Simulation summary

BaAlGeF (space group P4/nmm) by PBEsol → mean atomic volume 21.5 A^3/atom
Ca3SbP (space group Pm-3m) by r2SCAN+rVV10 → mean atomic volume 30.7 A^3/atom
CaLaN4 (space group C2) by r²SCAN → imaginary dielectric function ε2 (interband only) at 3 eV 2.2, imaginary dielectric function ε2 (interband only) at 5 eV 3.6
InBi (space group P-6m2), Ge substituting for In, 1 in 18 by SCAN+rVV10 (remark: doubtful: the cells may differ in a second way, such as a distortion that only some of them made, so their differences needn't come from the stated change) → density of electronic states g(E) within roughly 0.4 eV on either side of the Fermi level 0.485 states/eV per atom
NbP (space group I41md), dilute Si solute by r²SCAN (remark: it replaces P; with a chemical potential of -1.6 eV for the replaced atom) → solution energy E_sol (elemental solute reference) 0.19 eV
I-copper tungsten selenide by r2SCAN+rVV10 → EFG tensor eigenvalue Vzz for Se -7.59 ×10²¹ V/m², asymmetry parameter of the electric field gradient at Se 0.87
CaYZn4 (space group F-43m) by PET-OMat-S (machine-learned potential) → lowest q = 0 optical phonon frequency ν_opt (minus sign if imaginary) 100.5 cm⁻¹
BiScBr6 (space group C2) by HSE06 → computed minimum direct energy gap 4.21 eV, computed Eg (with SOC) 3.11 eV, computed direct band gap with SOC 3.18 eV
PuVCl5 (space group P21/m) by r2SCAN+U+rVV10 → electron band mass 30.00 m_e
TaNiAs (space group Pnma) by r²SCAN → NN Ni–As separation 2.34 angstrom, NN Ta–As separation 2.69 angstrom
C18H18Bi2Br6S4 (space group P-1) by r2SCAN+rVV10 → Bi 6s PDOS per atom integrated over occupied states 2.0, bismuth 6s band centre (filled states only, valence band top at zero) -10.07 eV, Bi 6p PDOS per atom integrated over occupied states 2.0, C 2p PDOS per atom integrated over occupied states 3.2, H 1s PDOS per atom integrated over occupied states 0.6, hydrogen 1s band centre (filled states only, valence band top at zero) -5.86 eV
columbite-type magnesium metavanadate (space group Pbcn), positive charge carriers (holes) by r2SCAN+SOC → (S²σ/τ)_max at T = 300 K 9.5 ×10¹⁰ W/(m K² s), (S²σ/τ)_max at T = 600 K 17 ×10¹⁰ W/(m K² s), (S²σ/τ)_max at T = 900 K 19 ×10¹⁰ W/(m K² s)
Ba4Cu3Al (space group Pmm2) by r²SCAN → computed band-gap energy 0.00 eV
ZnGa3Sn (space group P21/m) by r²SCAN → real permittivity ε′ at 633 nm -36, imaginary dielectric function ε2(633 nm) 31
K2GeTe5 (space group I4/mcm) by r2SCAN+rVV10 → E_above_hull 0.0 meV per atom, energy of cohesion 2.89 eV atom⁻¹, calculated density 4.90 g/cm³, heat of formation with spin-orbit effects included -0.580 eV atom⁻¹
C17H17NO3 (space group P21/m) by r2SCAN+rVV10 → E_above_hull 240 meV per atom, energy of cohesion 4.97 eV atom⁻¹, calculated density 1.43 g/cm³
CuZn2AlS4 (space group I-42m) by r2SCANh → computed band-gap energy 2.96 eV
Zr2PdPt3Al2 (space group P3m1) by PBEsol → lowest q = 0 optical phonon frequency ν_opt (minus sign if imaginary) 70.88 cm⁻¹, phonon-limited basal-plane resistivity at 300 K 23.17 μΩ·cm, c-axis electron-phonon resistivity at 300 K 43.44 μΩ·cm, λ 0.424, electron mean free path at 300 K 5.394 nm
PdSiTe4 (space group Cmc21) by r2SCAN+rVV10 → Pd 4d partial density of states at the Fermi level per eV per Pd atom 0.24, Si 3p partial density of states at the Fermi level per eV per Si atom 0.073, Te 5s partial density of states at the Fermi level per eV per Te atom 0.016, Te 5p partial density of states at the Fermi level per eV per Te atom 0.31
CH3N3O2Se (space group P-1), +0.8% biaxial strain in the (010) plane by rVV10 → harmonic average of the effective mass of holes over crystal directions 3.720 m_e, strain energy Es 0.120 meV per atom, mean in-plane stress (negative in compression) 0.196 GPa
C9H8CuN4O3 (space group P-1) by HSE06 → computed band-gap energy 3.30 eV
CaScZn4 (space group F-43m) by r²SCAN → electronic DOS at the Fermi energy 0.45 per eV per atom
MgSe(100) [Fm-3m] covered by Mo3Ge(100) [Pm-3n] by r2SCAN+rVV10 (remark: this method failed a lab check: work of separation) → work of separation W_sep 1.27 J/m2
SrMg9Ag2 (space group I41/amd) by r²SCAN → Sr 4d partial density of states at the Fermi level per eV per Sr atom 1.37, Ag 4d partial density of states at the Fermi level per eV per Ag atom 0.027